Simulation summary

Crystal & Symmetry & Theory & Result \\
\hline
Au1 I8 Mn2 & C2/m & r2SCAN+U+rVV10 & field gradient Vzz (Mn) 4.49 ×10²¹ V/m²; field gradient's asymmetry (Mn) 0.14; quadrupole coupling size (Mn) 35.8 MHz; highest NQR line (Mn) 10.7 MHz \\
F8 K1 Tl2 & C2/m & r2SCAN & field gradient Vzz (K) 0.78 ×10²¹ V/m²; field gradient's asymmetry (K) 0.94; quadrupole coupling size (K) 1.14 MHz; highest NQR line (K) 0.649 MHz; field gradient Vzz (Tl) -16.9 ×10²¹ V/m²; field gradient's asymmetry (Tl) 0.61 \\
K2FeF5·H2O & C2/c & r2SCAN+U & field gradient Vzz (O) -13.4 ×10²¹ V/m²; field gradient's asymmetry (O) 0.62; quadrupole coupling size (O) 8.30 MHz; highest NQR line (O) 2.34 MHz; field gradient Vzz (H) 3.04 ×10²¹ V/m²; field gradient's asymmetry (H) 0.14 \\
Cs2 Pb1 Te4 Zn2 & C2/m & r2SCAN+rVV10 & field gradient Vzz (Cs) -4.25 ×10²¹ V/m²; field gradient's asymmetry (Cs) 0.33; quadrupole coupling size (Cs) 0.352 MHz; highest NQR line (Cs) 0.075 MHz; field gradient Vzz (Pb) 23.9 ×10²¹ V/m²; field gradient's asymmetry (Pb) 0.01 \\
Ga1 Y3 Zn3 & Imm2 & r2SCAN & field gradient Vzz (Ga) 6.57 ×10²¹ V/m²; quadrupole coupling size (Ga) 27.2 MHz; highest NQR line (Ga) 13.6 MHz \\
Ba1 Pt2 Si2 & Fddd & r2SCAN & field gradient Vzz (Ba) 4.16 ×10²¹ V/m²; field gradient's asymmetry (Ba) 0.60; quadrupole coupling size (Ba) 23.7 MHz; highest NQR line (Ba) 12.6 MHz; field gradient Vzz (Si) 3.50 ×10²¹ V/m²; field gradient's asymmetry (Si) 0.48 \\
Cs2 F6 W1 & P-3m1 & r2SCAN+U & field gradient Vzz (Cs) 1.11 ×10²¹ V/m²; field gradient's asymmetry (Cs) 0.00; quadrupole coupling size (Cs) 0.092 MHz; highest NQR line (Cs) 0.020 MHz; field gradient Vzz (W) 39.7 ×10²¹ V/m²; field gradient's asymmetry (W) 0.00 \\
Co3 Ge7 & Im-3m & r2SCAN & field gradient Vzz (Co) -1.14 ×10²¹ V/m²; field gradient's asymmetry (Co) 0.00; quadrupole coupling size (Co) 11.6 MHz; highest NQR line (Co) 2.49 MHz \\
C8H18N3S3V & P21 & r2SCAN+rVV10 & field gradient Vzz (V) -10.6 ×10²¹ V/m²; field gradient's asymmetry (V) 0.69; quadrupole coupling size (V) 13.3 MHz; highest NQR line (V) 2.71 MHz \\
V2IrSi & Immm & r2SCAN & field gradient Vzz (V) -3.38 ×10²¹ V/m²; field gradient's asymmetry (V) 0.91; quadrupole coupling size (V) 4.25 MHz; highest NQR line (V) 0.830 MHz; field gradient's asymmetry (Si) 0.97 \\
Ag15Nb2V3S20 & P-42m & r2SCAN+rVV10 & field gradient Vzz (Nb) 0.155 ×10²¹ V/m²; field gradient's asymmetry (Nb) 0.88; quadrupole coupling size (Nb) 1.20 MHz; highest NQR line (Nb) 0.187 MHz \\
BaCuGa2Si & Imm2 & r2SCAN & field gradient Vzz (Ba) 3.19 ×10²¹ V/m²; field gradient's asymmetry (Ba) 0.05; quadrupole coupling size (Ba) 18.2 MHz; highest NQR line (Ba) 9.10 MHz; field gradient Vzz (Cu) -2.59 ×10²¹ V/m²; field gradient's asymmetry (Cu) 0.77 \\
K3LaY2Se6 & C2/m & r2SCAN+rVV10 & field gradient Vzz (La) 4.57 ×10²¹ V/m²; field gradient's asymmetry (La) 0.01; quadrupole coupling size (La) 22.8 MHz; highest NQR line (La) 4.88 MHz; field gradient Vzz (Y) 1.05 ×10²¹ V/m²; field gradient's asymmetry (Y) 0.01 \\
B2 Co3 V2 & Cmmm & r2SCAN & field gradient Vzz (V) 0.76 ×10²¹ V/m²; field gradient's asymmetry (V) 0.59; quadrupole coupling size (V) 0.949 MHz; highest NQR line (V) 0.196 MHz; field gradient Vzz (B) 0.04 ×10²¹ V/m²; field gradient's asymmetry (B) 0.34 \\
ordered Sn0.8Ge0.2Te0.8Se0.2 & R3m & r2SCAN+rVV10 & field gradient Vzz (Ge) -0.79 ×10²¹ V/m²; field gradient's asymmetry (Ge) 0.00; quadrupole coupling size (Ge) 3.74 MHz; highest NQR line (Ge) 0.624 MHz; field gradient Vzz (Se) -7.53 ×10²¹ V/m²; field gradient's asymmetry (Se) 0.00 \\
Mn1 Pt1 Si1 & P-6m2 & r2SCAN & field gradient Vzz (Mn) -0.36 ×10²¹ V/m²; field gradient's asymmetry (Mn) 0.00; quadrupole coupling size (Mn) 2.89 MHz; highest NQR line (Mn) 0.867 MHz; field gradient Vzz (Si) 4.79 ×10²¹ V/m²; field gradient's asymmetry (Si) 0.00 \\
Cl6 Cu1 Rb2 V1 & P-3m1 & r2SCAN+U+rVV10 & field gradient Vzz (Cl) -7.36 ×10²¹ V/m²; field gradient's asymmetry (Cl) 0.94; quadrupole coupling size (Cl) 14.5 MHz; highest NQR line (Cl) 8.27 MHz \\
ZrTaW4 & F-43m & r2SCAN & field gradient Vzz (Zr) 0.00 ×10²¹ V/m²; field gradient Vzz (Ta) 0.00 ×10²¹ V/m²; field gradient Vzz (W) -17.3 ×10²¹ V/m²; field gradient's asymmetry (W) 0.00 \\
Mn4 Ta5 Ti1 & P4/mmm & r2SCAN & field gradient Vzz (Ti) 1.60 ×10²¹ V/m²; field gradient's asymmetry (Ti) 0.00; quadrupole coupling size (Ti) 9.53 MHz; highest NQR line (Ti) 2.04 MHz \\
C14H12BClN2O2 & C2/m & r2SCAN+rVV10 & field gradient Vzz (B) 2.99 ×10²¹ V/m²; field gradient's asymmetry (B) 0.34; quadrupole coupling size (B) 2.93 MHz; highest NQR line (B) 1.49 MHz; field gradient Vzz (O) 9.45 ×10²¹ V/m²; field gradient's asymmetry (O) 0.11 \\
Cs5CuPoO2 & P4/mmm & r2SCAN+rVV10 & field gradient Vzz (Cu) -10.9 ×10²¹ V/m²; field gradient's asymmetry (Cu) 0.00; quadrupole coupling size (Cu) 58.0 MHz; highest NQR line (Cu) 29.0 MHz; field gradient Vzz (Po) 1.37 ×10²¹ V/m²; field gradient's asymmetry (Po) 0.00 \\
C20H28N8Na2NiO6 & P-1 & r2SCAN+rVV10 & field gradient Vzz (Na) 1.19 ×10²¹ V/m²; field gradient's asymmetry (Na) 0.74; quadrupole coupling size (Na) 2.99 MHz; highest NQR line (Na) 1.63 MHz; field gradient Vzz (Ni) 2.46 ×10²¹ V/m²; field gradient's asymmetry (Ni) 0.36 \\
Cu1 P1 Se3 Tl1 & P21/c & r2SCAN & field gradient Vzz (P) -0.30 ×10²¹ V/m²; field gradient's asymmetry (P) 0.67 \\
Co1 W1 & P63/mmc & r2SCAN & field gradient Vzz (Co) 0.37 ×10²¹ V/m²; field gradient's asymmetry (Co) 0.41; quadrupole coupling size (Co) 3.74 MHz; highest NQR line (Co) 0.787 MHz \\
C5H5AgN2O4 & C2/c & r2SCAN+rVV10 & field gradient Vzz (Ag) -10.9 ×10²¹ V/m²; field gradient's asymmetry (Ag) 0.95 \\
Al2 Zn1 & Pnma & r2SCAN & field gradient Vzz (Zn) -0.66 ×10²¹ V/m²; field gradient's asymmetry (Zn) 0.24; quadrupole coupling size (Zn) 1.93 MHz; highest NQR line (Zn) 0.574 MHz \\
Ag2 Ba2 O2 Se2 Zn1 & Cmce & r2SCAN & field gradient Vzz (Ag) -1.34 ×10²¹ V/m²; field gradient's asymmetry (Ag) 0.06; field gradient Vzz (Ba) 1.65 ×10²¹ V/m²; field gradient's asymmetry (Ba) 0.00; quadrupole coupling size (Ba) 9.40 MHz; highest NQR line (Ba) 4.70 MHz \\
Rh5Zn & P4/mmm & r2SCAN & field gradient Vzz (Zn) -2.40 ×10²¹ V/m²; field gradient's asymmetry (Zn) 0.00; quadrupole coupling size (Zn) 7.07 MHz; highest NQR line (Zn) 2.12 MHz \\
TlNpF5 & Immm & r2SCAN+U & field gradient Vzz (Tl) 6.80 ×10²¹ V/m²; field gradient's asymmetry (Tl) 0.52 \\
Y3P & Pnma & r2SCAN+rVV10 & field gradient Vzz (P) -2.19 ×10²¹ V/m²; field gradient's asymmetry (P) 0.24 \\
Br3 Ca6 N2 P1 & C2/m & r2SCAN & field gradient Vzz (P) 1.21 ×10²¹ V/m²; field gradient's asymmetry (P) 0.03; field gradient Vzz (N) 1.02 ×10²¹ V/m²; field gradient's asymmetry (N) 0.03; quadrupole coupling size (N) 0.505 MHz; highest NQR line (N) 0.382 MHz \\
Ba1 Bi1 F1 Zn1 & P4/nmm & r2SCAN+rVV10 & field gradient Vzz (F) -0.29 ×10²¹ V/m²; field gradient's asymmetry (F) 0.00 \\